Simulation summary

| formula | space group | case | method | remark | result |
|---|---|---|---|---|---|
| ordered ZrGe$_{0.5}$Si$_{0.5}$ | #11 | - | r2SCAN | - | mean Zr Bader volume 15.3 Å^3; mean Ge Bader volume 21.7 Å^3; mean Si Bader volume 20.6 Å^3 |
| SrMg$_{2}$F$_{6}$ | #162 | - | r2SCAN | - | static relative permittivity 6.0 |
| CaCo2O4 | Pnma | - | r2SCAN+rVV10 | - | density 5.71 g/cm^3; energy relative to competing phases 18 meV per atom; cohesive energy per atom 5.34 eV per atom |
| Ag$_{2}$InBSe$_{4}$ | #82 | - | r2SCAN shifted to the HSE06 gap | - | theoretical optical absorption onset relative to E$_{g}$ 0.23 eV; photon energy at which the direct absorption coefficient reaches 10 μm⁻¹ 2.71 eV; α$_{dir}$(589 nm) 4.3 per μm; η$_{max}$ of an ideal 0.5 μm thick solar cell (direct transitions only) 24.4 % |
| low-temperature NaTiSi$_{2}$O$_{6}$ pyroxene | - | at 300 K | r2SCAN+U | - | phonon frequency below which 50% of the heat is carried 79 1/cm; phonon frequency below which 90% of the heat is carried 301 1/cm |
| stannite-type Ag$_{2}$ZnSnS$_{4}$ | - | Ag on the Zn site | HSE06 | - | (0/−) level relative to the valence band maximum 0.26 eV; (0/−) level's depth below the conduction band minimum 1.08 eV |
| LaFe$_{2}$Al$_{9}$ | #141 | - | r2SCAN | metallic, and in good metals electrons carry most of the heat | Pugh ratio (K/G) 1.42; compressional wave velocity 6.32 km/s; transverse wave speed c$_{T}$ 3.81 km/s; mean sound velocity v$_{m}$ 4.21 km/s; characteristic Debye temperature Θ 495 K; κ$_{ph}$,min 1.2 W m-1 K-1 |
| BaPbGeO$_{4}$ | #19 | - | r2SCAN | - | F$_{vib}$(50 K) 54 meV per atom; F$_{vib}$(100 K) 50 meV per atom; F$_{vib}$(200 K) 35 meV per atom; F$_{vib}$(298 K) 10 meV per atom; F$_{vib}$(600 K) -103 meV per atom; F$_{vib}$(1000 K) -309 meV per atom |
| Sc$_{3}$Ir$_{2}$Zn | #65 | - | r2SCAN | - | lightness (L*) 77; CIELAB a* 0.00; b* 10; C*$_{ab}$ 10 |
| CaAlF5 | P21/c | (011) surface, ending in half a plane of F over F | r2SCAN | - | surface relaxation Δz of the outer F atoms (relative to the slab center, outward positive) -0.59 Å |
| Cu2HgSnTeS3 | Cm | at 300 K | r2SCAN | - | phonon frequency below which 50% of the heat is carried 24 1/cm; phonon frequency below which 90% of the heat is carried 82 1/cm |
| Y$_{3}$AlO$_{6}$ | #36 | - | r2SCAN | - | bulk modulus B 152 GPa |
| Sr3TiO5 | I4/mcm | - | r2SCAN shifted to the HSE06 gap | - | n(0) 1.89; optical permittivity ε$_{opt}$ 3.58; n at 589 nm 1.93; long-wavelength refractive-index anisotropy 0.037; refractive-index anisotropy at 589 nm 0.041; V$_{d}$ 38 |
| C5H12ClNO2 | P21 | - | r2SCAN+rVV10 shifted to the HSE06 gap | - | n(0) 1.58; optical permittivity ε$_{opt}$ 2.51; n at 589 nm 1.60; long-wavelength refractive-index anisotropy 0.084; refractive-index anisotropy at 589 nm 0.088; V$_{d}$ 63 |
| Cs$_{2}$LiGeBr$_{5}$ | #36 | - | r2SCAN+SOC | - | valence-band spin-splitting energy 9 meV; conduction-band spin splitting 0.00 meV |
| K$_{3}$P$_{6}$N$_{11}$ | #213 | missing K atom, site 4a at 0.38 0.38 0.38, in equilibrium with the phases into which the crystal would decompose | r2SCAN with HSE06 band edges | further charges may be stable | formation energy (charge 0, Fermi level at VBM) 2.92 eV; formation energy (charge -1, Fermi level at VBM) 3.75 eV |
| Sc$_{2}$Te$_{3}$ | #12 | - | r2SCAN+rVV10 | - | bulk modulus B 43 GPa |
| CrGa$_{3}$ | #136 | - | r2SCAN | - | Cr–Cr nearest-neighbor distance 2.24 Å; nearest-neighbour Cr–Ga distance 2.42 Å |
| Cd$_{4}$Te$_{2}$SeS | #121 | F-on-Se substitution, in the growth that favours it most | r2SCAN+rVV10 with HSE06 band edges | - | midgap formation energy 0.87 eV |
| Ca$_{4}$Bi$_{2}$N | #139 | - | r2SCAN+rVV10 | - | imaginary part of the dielectric constant due to interband transitions at 0.5 eV 11; imaginary part of the dielectric constant due to interband transitions at 0.75 eV 10; imaginary part of the dielectric constant due to interband transitions at 1 eV 12; imaginary part of the dielectric constant due to interband transitions at 1.25 eV 7.0; imaginary part of the dielectric constant due to interband transitions at 1.5 eV 4.0; imaginary part of the dielectric constant due to interband transitions at 2 eV 0.17 |
| Ba$_{2}$GeS$_{4}$ | #62 | free holes | HSE06+SOC | - | thermopower at 300 K for a doping level of 1e+18 cm⁻³ 544 μV K⁻¹; thermopower at 300 K for a doping level of 1e+19 cm⁻³ 349 μV K⁻¹; thermopower at 300 K for a doping level of 1e+20 cm⁻³ 175 μV K⁻¹; thermopower at 300 K for a doping level of 1e+21 cm⁻³ 69 μV K⁻¹ |
| La$_{4}$Zn$_{3}$Ge | #123 | - | r2SCAN | - | imaginary part of the dielectric constant due to interband transitions at 3 eV 11; imaginary part of the dielectric constant due to interband transitions at 5 eV 6.4 |
| BaFe$_{2}$P$_{2}$ | #139 | - | HSE06 | - | theoretical bandgap energy 0.00 eV |
| BaGe$_{4}$O$_{9}$ | #150 | - | r2SCAN | - | k²_max (thickness-shear mode) 0.3 %; maximum effective transverse piezoelectric coefficient e$_{31}$,f 0.17 C m⁻²; maximum piezoelectric energy-harvesting figure of merit (FOM) 0.33 GPa |